Calculations on FeCH3PO3·H2O (P21) with r²SCAN+rVV10 yield a Fe 3d PDOS per atom integrated over occupied states of 6.2, a Fe 3d-band center vs. VBM (occupied states) of -3.03 eV, a H 1s PDOS per atom integrated over occupied states of 0.5, a H 1s-band center vs. VBM (occupied states) of -8.11 eV, a C 2p PDOS per atom integrated over occupied states of 3.6 and a C 2p-band center vs. VBM (occupied states) of -7.15 eV. With r²SCAN+rVV10, we obtain for PbFI on PdSe2 an adhesion energy of 11.3 meV/Å², a vertical distance between the layers of 3.51 Å and an interfacial dipole of -0.138 eV. With r²SCAN+rVV10, we obtain for amorphous Ga22Te53S25 (remark: a learned potential made the glass; the alloy has partly unmixed) a ρ of 4.89 g/cm3. Calculations on Cu2SrSb2 (P4/nmm, tetragonal) with r2SCAN yield a formation enthalpy of -0.5 eV per atom. With r²SCAN shifted to the HSE06 gap, we obtain for Tc2O2F3 (C2/c, monoclinic) a long-wavelength refractive index of 3.06, an electronic part of the relative permittivity (εel) of 9.36, a refractive index at 589 nm of 3.16, a long-wavelength birefringence of 0.706, a birefringence at 589 nm of 0.721 and an absorption threshold for vertical transitions at α = 1 μm⁻¹ of 1.19 eV. Calculations on HfZr2NbTe8 (C2/m) with r²SCAN+rVV10 yield a formation enthalpy of -0.9 eV per atom. Calculations on CdCl2-type NiI2 (R-3m) with revPBE+D3 (remark: D3 may have made this false; of the electrons alone, at long wavelengths) yield an optical index n of 3.69 and a linear birefringence of 0.236. Calculations on Ti8MgS16 (P-3m1, trigonal) with r²SCAN+rVV10 yield an intraband plasma frequency of 2.14 eV, a √⟨v_F²⟩ of 2.74 ×10⁵ m/s, a ρ·λ of 30.8 ×10⁻¹⁶ Ω m², a minimum plasma energy ħω_p of 0.63 eV, a ħω_p (max) of 2.58 eV and a ρλ along the most favorable axis of 21.2 ×10⁻¹⁶ Ω m². With r2SCAN, we obtain for Cu3TaTeS3 (R3m) a bulk modulus of 42 GPa. With r2SCAN, we obtain for Ni4SmLa3 (Pmm2, orthorhombic) a volume of 22 Å^3/atom. Calculations on Ba7SbSe5 (Cmcm, orthorhombic) with r²SCAN+rVV10 yield an average QTAIM charge of Ba of 1.34 e, an average QTAIM charge of Sb of -1.91 e and an average QTAIM charge of Se of -1.46 e. With r²SCAN+rVV10 with HSE06 band edges, we obtain for manganese telluride (11-20)/HgCdTe2(100) [zincblende (110)] a valence band step from HgCdTe2 to MnTe of 0.20 eV and a conduction band step from HgCdTe2 to MnTe of 0.84 eV. With r²SCAN+rVV10, we obtain for the KSmS2(10-14)/tetragonal barium titanate (110) interface, coincidence cell 2 a work of separation W_sep of 1.00 J/m^2, a shortest distance across the interface of 2.27 Å and an interfacial dipole of 0.490 eV. Calculations on MnSn2 (I4/mcm) with r2SCAN yield a spectral width of the hyperbolic regime of 0.00 eV and a mean ε2 over 800–2500 nm (interband only, no Drude term) of 67. With r²SCAN+rVV10, we obtain for BiYTe3 (P21/m, monoclinic) (T = 300 K) a median speed of the phonons responsible for heat conduction along the easiest heat-flow direction of 1.0 km s⁻¹ and a median phonon scattering time for heat-carrying modes in the direction of best heat conduction of 18 ps. Calculations on TiFe2Ca3O8 (P21, monoclinic) with r²SCAN+U yield an electron effective mass along [010] of 2.3 m₀. With r²SCAN+U, we obtain for perovskite NiYbO3 (P21/c, monoclinic) an elastic stiffness C46 of 0.1 GPa. With optB86b-vdW, we obtain for Pd2CaAs4 (I4/mmm, tetragonal) a formation enthalpy of -0.3 eV per atom. With r2SCAN, we obtain for NiZnGe (P4/nmm) an intraband plasma frequency of 6.09 eV, a √⟨v_F²⟩ of 6.33 ×10⁵ m/s, a ρ·λ of 8.79 ×10⁻¹⁶ Ω m², a minimum plasma energy ħω_p of 6.03 eV, a ħω_p (max) of 6.12 eV and a ρλ along the most favorable axis of 8.39 ×10⁻¹⁶ Ω m². With r2SCAN, we obtain for Rh6ScP4 (P-6, hexagonal) an interband part of Im ε(ω) at a photon energy of 0.5 eV of 43, an interband part of Im ε(ω) at a photon energy of 0.75 eV of 29, an interband part of Im ε(ω) at a photon energy of 1 eV of 26, an interband part of Im ε(ω) at a photon energy of 1.25 eV of 23, an interband part of Im ε(ω) at a photon energy of 1.5 eV of 21 and an interband part of Im ε(ω) at a photon energy of 2 eV of 19. Calculations on Sc3LuLi4C2O4 (C2/m, monoclinic) with HISS yield a computed HISS band gap of 1.69 eV and a computed smallest vertical gap relative to the band gap Eg, both from HISS of 0.02 eV. Calculations on ZrTl3K3O8 (R-3m, rhombohedral) with r2SCAN yield a principal component of the electric field gradient at the zirconium site of 5.82 ×10²¹ V/m², a ηQ(Zr) of 0.00, an abs(CQ) for Zr of 24.8 MHz and a Zr NQR frequency ν_NQR (highest line) of 7.43 MHz. With SOGGA, we obtain for AlCuPt2 (I4/mmm, tetragonal) (remark: without LO-TO splitting) a highest optical phonon frequency at Γ of 301 cm-1. Calculations on GaIn3PSb3 (R3m, rhombohedral) with AM05 yield a mean density of states in a window of roughly ±0.2 eV centred on EF of 0.045 states/eV per atom.